DFT results

According to r2SCAN+rVV10, C11H17CdCl2N3 in P-1 has a minimum hydrogen–carbon bond distance d_min of 1.08 Å, a minimum nitrogen–carbon bond distance d_min of 1.27 Å, a minimum nitrogen–cadmium bond distance d_min of 2.34 Å and a minimum cadmium–chlorine bond distance d_min of 2.49 Å.
According to r2SCAN+rVV10 shifted to the HSE06 gap, C11H19N3O3 in P1 has a n (λ = 589 nm, E at 33° to b) of 1.58, a 589 nm refractive index along an indicatrix axis inclined at 32° to a of 1.62 and a n(589 nm) at 54° from c of 1.68.
According to HSE, substitutional chlorine on the sulfur site in silicon disulfide in P21/c (at (0.25, 0.14, 0.49) on a 4e lattice site) has an E(1+/1−) - E_VBM of 2.57 eV and an E_CBM - E(1+/1−) of 1.51 eV.
At the GGA-PBEsol level, Ga4Al2AsP5 in Cm (remark: doubtful) shows an electron effective mass m* of 0.33 m0.
According to GGA-PBEsol, the (100) surface of CoNi2 in C2/c (8.0 Å film) has a DOS within ~0.2 eV of E_F of 1.276 states/eV per atom, a spin polarization near the Fermi level of -74.94 % and a highest spin magnetic moment among all atomic sites of 1.825 μ_B.
According to r²SCAN, Pd2S(010) surface in Cmcm has a work function Φ of 5.34 eV.
According to r²SCAN, CaMg3Ga2 in C2/m has an average net Bader charge per Ca atom of 1.38 e, an average net Bader charge per Mg atom of 1.32 e and an average net Bader charge per Ga atom of -2.67 e.
At the r²SCAN level, BeHfN2 in R-3m shows a ΔH_f of -1.47 eV per atom.
At the HSE level, a vacancy of Al next to a vacancy of As in zinc-blende AlAs in F-43m (remark: v_Al can rearrange into a lower defect) shows a binding energy E_b (Fermi energy at mid-gap, positive if bound) of 2.42 eV, a binding energy E_b (Fermi energy at the conduction band edge, positive if bound) of 0.85 eV and a binding energy E_b (neutral defects, positive if bound) of 3.05 eV.
At the r²SCAN level, the inner-shell 2p electrons of Sc atoms in ScCu2Si2 in I4/mmm (reference: scandium, in space group 194) shows a core-electron binding energy (CEBE) measured from the Fermi level of 399.01 eV, a core-level binding energy shift of 0.71 eV, an initial-state contribution to the core-level shift of 0.56 eV and a final-state contribution to the CLS of 0.15 eV.
At the r2SCAN + SOC level, PtSnSe in Pca21 (remark: The undoped crystal's own electrons and holes change the coefficient by 10 μV/K or more up to 10¹⁹ per cm³ at 600 K and up to 10²⁰ at 900 K, and the second set's often at heavier doping and lower temperature too. Those values, of which some even have their sign reversed, hang on the gap, and on giving electrons and holes the same relaxation time. r2SCAN usually makes a gap too narrow. HSE06 gives these bands a gap of 0.67 eV) shows an undoped conductivity σ along lattice vector c divided by scattering time τ at 300 K of 0.00046 ×10¹⁸ per Ω m s, an undoped conductivity σ along lattice vector c divided by scattering time τ at 600 K of 0.13 ×10¹⁸ per Ω m s and an undoped conductivity σ along lattice vector c divided by scattering time τ at 900 K of 1.1 ×10¹⁸ per Ω m s.
At the r²SCAN level, Pd14GaGe in Amm2 shows a ΔH_f of -0.18 eV per atom.